Calculated properties

## Ba5Ga5Ge [P-6m2]
r2SCAN results
average net Bader charge per Ba atom: 1.09 e
average net Bader charge per Ga atom: -0.66 e
average net Bader charge per Ge atom: -2.14 e

## Sr2CaTi3O9 [No. 123]
r2SCAN results
average net Bader charge per Sr atom: 1.63 e
average net Bader charge per Ca atom: 1.65 e
average net Bader charge per Ti atom: 2.34 e
average net Bader charge per O atom: -1.33 e

## Fe2AuAl [No. 99]
r2SCAN results
average net Bader charge per Fe atom: -0.13 e
average net Bader charge per Au atom: -1.36 e
average net Bader charge per Al atom: 1.61 e

## Ra3SrPo4 [Cmmm]
r²SCAN+rVV10 results
average net Bader charge per Ra atom: 1.40 e
average net Bader charge per Sr atom: 1.49 e
average net Bader charge per Po atom: -1.42 e

## Ba2ZnGeN [No. 11]
r²SCAN+rVV10 results
average net Bader charge per Ba atom: 1.30 e
average net Bader charge per Zn atom: 0.18 e
average net Bader charge per Ge atom: -1.10 e
average net Bader charge per N atom: -1.67 e

## Ba3S4Br2 [C2/c]
r²SCAN+rVV10 results
average net Bader charge per Ba atom: 1.51 e
average net Bader charge per S atom: -0.74 e
average net Bader charge per Br atom: -0.79 e

## CaRh2Ga2 [No. 139]
r2SCAN results
average net Bader charge per Ca atom: 1.46 e
average net Bader charge per Rh atom: -0.83 e
average net Bader charge per Ga atom: 0.10 e

## Ca3Bi5 [No. 119]
r²SCAN+rVV10 results
average net Bader charge per Ca atom: 1.34 e
average net Bader charge per Bi atom: -0.81 e

## In3Te2Se [I4/mmm]
r²SCAN+rVV10 results
average net Bader charge per In atom: 0.74 e
average net Bader charge per Te atom: -0.65 e
average net Bader charge per Se atom: -0.92 e

## C10H8Br2CdCl2N2 [No. 14]
r²SCAN+rVV10 results
average net Bader charge per N atom: -1.33 e
average net Bader charge per H atom: 0.11 e
average net Bader charge per Cd atom: 1.15 e
average net Bader charge per C atom: 0.23 e
average net Bader charge per Br atom: -0.62 e
average net Bader charge per Cl atom: -0.23 e

## LaPdZnAl2 [No. 44]
r2SCAN results
average net Bader charge per La atom: 1.50 e
average net Bader charge per Pd atom: -2.01 e
average net Bader charge per Zn atom: -0.38 e
average net Bader charge per Al atom: 0.44 e

## Rb2Nb3Br9 [No. 12]
r²SCAN+rVV10 results
average net Bader charge per Rb atom: 0.85 e
average net Bader charge per Nb atom: 1.24 e
average net Bader charge per Br atom: -0.60 e